Simulation summary

formula  symmetry  theory  result
hexagonal SnRh3CaGe  No. 187  r2SCAN+D3(BJ)+SOC  conventional cell volume (Z = 1) 109.1 Å³; volume per atom 18.18 Å³
monoclinic Pb2SnHg3As3Sb3  No. 8  DFT (PBEsol)  conventional cell volume 765.2 Å³; number of formula units Z 2
triclinic Si6CSn4Ge  No. 1  hybrid DFT (HSE06)  conventional cell volume (Z = 1) 268.0 Å³
corundum-type In2O3  No. 167  DFT (PBEsol)  conventional cell volume (hexagonal axes, Z = 6) 383.1 Å³
monoclinic Al2Er6Ge7  No. 12  DFT (r2SCAN)  conventional cell volume 621.6 Å³; number of atoms in the cell 30
tetragonal Cu3SbSe4  No. 121  optB86b-vdW  conventional cell volume (16 atoms) 366.6 Å³
orthorhombic Al4InAsSb2P2  No. 44  PET-OMat-S (machine-learned potential)  conventional cell volume 519.0 Å³; number of atoms in the cell 20
LiFeF6  P312  GAM  conventional cell volume (8 atoms) 94.86 Å³; volume per atom 11.86 Å³